DFT results

Task: estimate the r2SCAN-L result for Mg2PtAg (space group P4/mmm).
Answer: electronic density of states near the Fermi level (within about 0.2 eV) 0.362 states/eV per atom and average Fermi velocity 7.714 10⁵ m/s

Q: What does DFT-LDA give for the (112̄0) surface of SrAu₂AgZn₂ (space group P3̄m1, No. 164) (slab thickness = 6.7 Å) (remark: doubtful)?
A: The electronic density of states near the Fermi level (within about 0.2 eV) is 0.244 states/eV per atom.

Task: estimate the r2SCAN meta-GGA result for Hf₂TiNbGe₂ (space group P4̄m2, No. 115).
Answer: electronic density of states near the Fermi level (within about 0.2 eV) 0.518 states/eV per atom, directionally averaged bare plasma frequency 3.745 eV, in-plane Drude plasma frequency 3.972 eV, bare c-axis plasma frequency ωp,c 3.244 eV, ρ × λ (directional average) 15.81 10⁻¹⁶ Ω m² and (ρλ)_ab 14.34 10⁻¹⁶ Ω m²

Q: What does DFT-LDA give for tin ditelluride (SnTe₂) (space group P6₃mc, No. 186) (uniaxial strain ε = +3% along [0001])?
A: The electronic density of states near the Fermi level (within about 0.2 eV) is 0.529 states/eV per atom.